Compound & Symmetry & System & Method & Remark & Result \\
\hline
Cu2SiS3 & Cmc21, #36 & P substitutional on Si & r2SCAN with HSE06 band edges & - & (1+/0) donor level above the valence band 0.77 eV; (1+/0) donor level below the conduction band 1.62 eV; (0/1-) acceptor level above the valence band 0.87 eV; (0/1-) acceptor level below the conduction band 1.52 eV \\
In2Al3As4Sb & Cm, #8 & - & MACE-MPA-0 (machine-learned potential) & - & frequency of the lowest Γ-point optical mode (negative values denote imaginary frequencies) 48.87 cm-1 \\
La4CuIn3 & Pmm2, #25 & - & r²SCAN & - & frequency of the lowest Γ-point optical mode (negative values denote imaginary frequencies) 26.34 cm-1 \\
Cs2LiFeCl6 & Fm-3m, #225 & - & HSE06 & not the ground state & magnetic moment per atom 0.5 μB per atom \\
MgNb4O10 & P1, #1 & n-type carriers & r2SCAN + spin-orbit coupling & The undoped crystal's own electrons and holes change the coefficient by 10 μV/K or more up to 10¹⁹ per cm³ at 600 K and up to 10²⁰ at 900 K, and the second set's often at heavier doping and lower temperature too. Those values hang on the gap, and on giving electrons and holes the same relaxation time. r2SCAN usually makes a gap too narrow. HSE06 gives these bands a gap of 1.26 eV & Seebeck coefficient at 300 K and a carrier concentration of 1e+18 cm⁻³ -604 μV K⁻¹; Seebeck coefficient at 300 K and a carrier concentration of 1e+19 cm⁻³ -406 μV K⁻¹; Seebeck coefficient at 300 K and a carrier concentration of 1e+20 cm⁻³ -215 μV K⁻¹; Seebeck coefficient at 300 K and a carrier concentration of 1e+21 cm⁻³ -62 μV K⁻¹ \\
La3Ga4Cl & I4/mcm, #140 & p-type conduction & r2SCAN + spin-orbit coupling & The undoped crystal's own electrons and holes change the coefficient by 10 μV/K or more up to 10²¹ per cm³ at 300 K, up to 10²¹ at 600 K and up to 10²¹ at 900 K, and the second set's often at heavier doping and lower temperature too. Those values, of which some even have their sign reversed, hang on the overlap, and on giving electrons and holes the same relaxation time. r2SCAN can close a real gap. HSE06 gives these bands no gap & Seebeck coefficient at 900 K and a carrier concentration of 1e+18 cm⁻³ 3 μV K⁻¹; Seebeck coefficient at 900 K and a carrier concentration of 1e+19 cm⁻³ 3 μV K⁻¹; Seebeck coefficient at 900 K and a carrier concentration of 1e+20 cm⁻³ 2 μV K⁻¹; Seebeck coefficient at 900 K and a carrier concentration of 1e+21 cm⁻³ 0 μV K⁻¹ \\
Ir7In & Fm-3m, #225 & - & LDA & - & V/N 14 A^3/atom \\
Sr2CoMoO6 & C2/m & - & r2SCAN+U and HSE06 & - & high-frequency dielectric constant 4.85; ε_ionic 18.8; optical refractive index 2.20; birefringence magnitude 0.019; sub-bandgap reflectance 0.141; αel 16.6 Å³ per formula unit \\
Sc3VO4Br4 & Fmm2 & - & HSE06+D3(BJ) & - & V/N 19 A^3/atom \\
W4Ir5Ga & P4/mmm, #123 & - & r²SCAN & - & R(450 nm) 56 %; R(550 nm) 56 %; R(633 nm) 57 %; R(650 nm) 57 % \\
Ca7As3N2 & Cmmm & - & r2SCAN+rVV10 & - & EFG tensor eigenvalue Vzz for N -1.21 ×10²¹ V/m²; nitrogen electric field gradient (EFG) asymmetry parameter 0.50; absolute value of the nuclear quadrupole coupling constant of nitrogen 0.596 MHz; highest nuclear quadrupole resonance frequency of nitrogen 0.521 MHz \\
Sn2TeS3 & C2/m & S on Te's site, in the growth that favours it most & r2SCAN+rVV10 with HSE06 band edges & Its formation energy is below zero at every Fermi level, so either the crystal takes up this defect in bulk, or a competing phase that would limit it isn't listed & ΔHf (EF = E_VBM + Eg/2) -0.21 eV \\